Computed values

1. ZrGe2O6 in C2/c, O vacancy, site 8f at 0.13 0.49 0.95: HSE06 hybrid DFT (remark: further charges may be stable) (2+/0) thermodynamic transition level above the valence band edge 3.10 eV, (2+/0) thermodynamic transition level below the conduction band edge 2.96 eV, (0/2−) thermodynamic transition level above the valence band edge 5.06 eV, (0/2−) thermodynamic transition level below the conduction band edge 0.99 eV
2. melt-quenched amorphous O60Y40, lutetium atom occupying an yttrium site, avg. over sites: HSE06 hybrid DFT (remark: this method failed its lab check; a learned potential made the glass; the carrier often lies away from the defect) (1+/0) thermodynamic transition level above the valence band edge 0.64 eV, (1+/0) thermodynamic transition level below the conduction band edge 4.56 eV, (0/1−) thermodynamic transition level above the valence band edge 4.75 eV, (0/1−) thermodynamic transition level below the conduction band edge 0.45 eV
3. wolframite-type indium vanadate in P2/c, no. 13, antisite vanadium on the indium sublattice: r2SCAN with HSE06 band edges (remark: further charges may be stable) (2+/1+) thermodynamic transition level above the valence band edge 2.11 eV, (1+/0) thermodynamic transition level above the valence band edge 2.45 eV
4. alpha-Ga2O3 in R-3c, interstitial Li: r2SCAN with HSE06 band edges (1+/0) thermodynamic transition level above the valence band edge 4.60 eV, (1+/0) thermodynamic transition level below the conduction band edge 0.02 eV
5. monoclinic zirconia in P21/c, no. 14, nitrogen–titanium defect pair (N_{O}–Ti_{Zr}): r2SCAN meta-GGA (4+/3+) thermodynamic transition level above the valence band edge 0.37 eV, (3+/2+) thermodynamic transition level above the valence band edge 1.00 eV, (2+/1−) thermodynamic transition level above the valence band edge 1.24 eV, (1−/2−) thermodynamic transition level above the valence band edge 3.73 eV
6. Sr6YAl(BO3)6 in R-3, no. 148, vacancy on the boron sublattice: HSE06 hybrid DFT (remark: further charges may be stable) (2+/1+) thermodynamic transition level above the valence band edge 0.86 eV, (2+/1+) thermodynamic transition level below the conduction band edge 5.96 eV, (1+/0) thermodynamic transition level above the valence band edge 2.28 eV, (1+/0) thermodynamic transition level below the conduction band edge 4.54 eV, (0/1−) thermodynamic transition level above the valence band edge 2.43 eV, (0/1−) thermodynamic transition level below the conduction band edge 4.39 eV
7. K3Al2As3 in P21/m, Pr on K's site, site 2e at 0.03 0.25 0.15: HSE06 hybrid DFT (remark: 4f levels left out) (2+/1+) thermodynamic transition level above the valence band edge 1.23 eV, (2+/1+) thermodynamic transition level below the conduction band edge 0.86 eV, (1+/0) thermodynamic transition level above the valence band edge 1.69 eV, (1+/0) thermodynamic transition level below the conduction band edge 0.40 eV
8. sphalerite-type cadmium telluride, interstitial titanium: HSE06 hybrid DFT (remark: further charges may be stable) (3+/2+) thermodynamic transition level above the valence band edge 0.36 eV, (3+/2+) thermodynamic transition level below the conduction band edge 1.22 eV, (2+/1+) thermodynamic transition level above the valence band edge 1.18 eV, (2+/1+) thermodynamic transition level below the conduction band edge 0.39 eV
9. Cu2CdSiTe2S2 in Fmm2, no. 42, aluminum atom occupying a silicon lattice site: HSE06 hybrid DFT (0/1−) thermodynamic transition level above the valence band edge 0.05 eV, (0/1−) thermodynamic transition level below the conduction band edge 1.12 eV
10. pyrochlore thulium titanate, vacancy on the thulium sublattice: HSE06 hybrid DFT (remark: further charges may be stable; 4f levels left out) (3+/2+) thermodynamic transition level above the valence band edge 0.97 eV, (3+/2+) thermodynamic transition level below the conduction band edge 3.44 eV, (2+/0) thermodynamic transition level above the valence band edge 1.07 eV, (2+/0) thermodynamic transition level below the conduction band edge 3.34 eV, (0/3−) thermodynamic transition level above the valence band edge 1.10 eV, (0/3−) thermodynamic transition level below the conduction band edge 3.31 eV